DFT results

1. monoclinic HfO4Sn (No. 14): HSE06 hybrid DFT highest principal lattice thermal conductivity at 300 K from the Peierls–Boltzmann equation with the HSE06 hybrid functional 13.36 W/(m K)